Calculated properties

CuO (copper monoxide) (Pm-3m) by r²SCAN+U → unit cell volume (6 atoms) 59.52 Å³
cesium rubidium mercury arsenide (CsRbHg4As2) (Pmm2) by SG4 → unit cell volume (8 atoms) 256.4 Å³
indium niobium oxide (InNb3O9) (P2_1/c) by r²SCAN+rVV10 → conventional cell volume (52 atoms) 665.6 Å³
intermetallic LuMgRh2 (Fm-3m) by r²SCAN+rVV10 → volume of the conventional unit cell 263.7 Å³, number of atoms in the cell 16, volume per atom 16.48 Å³
BaIn2Se2 (R-3m) by r²SCAN+rVV10 → unit cell volume (hexagonal axes, 15 atoms) 466.8 Å³, volume per atom 31.12 Å³
Ti6O (P-31c) by GFN1-xTB (tight binding) → conventional cell volume 220.7 Å³, number of formula units Z 2
tungsten chromium oxide (W2CrO9) (Cmmm) by DFT-PBE → unit-cell volume 351.0 Å³, number of atoms in the cell 24
ZrIn3 (I4/mmm) by HSEsol → cell volume V (Z = 2) 172.9 Å³, volume per atom 21.61 Å³
TiMoSi2 (Pbam) by DFT-r2SCAN → volume of the unit cell (Z = 12) 719.0 Å³
lanthanum scandium silicide (La2ScSi2) (P4/mbm) by DFT-r2SCAN → conventional cell volume (10 atoms) 255.9 Å³
ordered PtGe0.5Si0.5 (Pmma) by optB88-vdW → volume of the unit cell (8 atoms) 128.2 Å³, volume per atom 16.02 Å³
Ca2USb2O10 (C2/m) by DFT-HSE06 → unit-cell volume (30 atoms) 429.3 Å³
sodium lanthanum iron oxide (NaLa2FeO6) (R-3) by r²SCANh → volume of the conventional unit cell (hexagonal axes, 30 atoms) 365.0 Å³
intermetallic TaMoPt2 (Cmmm) by DFT-PBEsol → volume of the unit cell 123.1 Å³, number of formula units Z 2
Pb3MgTeSSe2 (C2/m) by DFT-r2SCAN → unit cell volume (32 atoms) 893.0 Å³, volume per atom 27.90 Å³
TlAsI4 (C2/c) by r²SCAN+rVV10 → unit cell volume (Z = 4) 1152 Å³, volume per atom 47.98 Å³
zirconium selenide (ZrSe5) (Cmcm) by r²SCAN+D3(BJ) → unit cell volume (Z = 4) 630.0 Å³, volume per atom 26.25 Å³
lutetium scandium gold germanide (LuScAu2Ge2) (P3m1) by DFT-r2SCAN → cell volume 115.8 Å³, number of atoms in the cell 6
strontium ruthenium copper silicide (SrRuCuSi2) (I-4m2) by DFT-PBEsol → cell volume (10 atoms) 171.4 Å³, volume per atom 17.14 Å³
lanthanum yttrium titanium oxide (LaYTi2O6) (P4/mmm) by DFT-PBE → conventional cell volume 120.4 Å³, number of formula units Z 1
intermetallic Y11Cu4In9 (Cmmm) by DFT-r2SCAN → cell volume 1161 Å³, number of formula units Z 2, volume per atom 24.18 Å³
Ga2SiTe (I-42d) by HSEsol → unit-cell volume (16 atoms) 403.7 Å³
In2Al3PAs4 (Imm2) by DFT-r2SCAN → unit cell volume 488.2 Å³, number of formula units Z 2
intermetallic PtAgCuTa (Pmmm) by PET-OMat-S (machine-learned potential) → cell volume 64.84 Å³, number of atoms in the cell 4
intermetallic Ta8CoNi3 (P422) by EAM (force field) → unit-cell volume 186.0 Å³, number of formula units Z 1
PtCuAl6 (P4/mmm) by DFT-PBEsol → unit-cell volume 118.2 Å³, number of formula units Z 1
CeB6 (Pm-3m) by PBEsol, at 300 K with vibrations, on the crystal relaxed again in that → volume of the unit cell (Z = 1) 69.30 Å³, volume per atom 9.900 Å³
Cs2PdF3Br (Amm2) by DFT-HSE06 → unit cell volume (Z = 2) 383.3 Å³
Ba6Re2N6O (R-3) by PET-OMat-S (machine-learned potential) → conventional cell volume (hexagonal axes) 1035 Å³, number of formula units Z 3
calcium aluminum silicide (CaAl2Si2) (P-3m1) by SCAN → conventional cell volume (5 atoms) 105.2 Å³
orthorhombic osmium diboride (Pmmn) by RPBE → unit-cell volume (Z = 2) 56.16 Å³
tantalum platinum germanide (TaPtGe) (P2_1/m) by PET-OMat-S (machine-learned potential) → unit cell volume (Z = 2) 99.29 Å³, volume per atom 16.55 Å³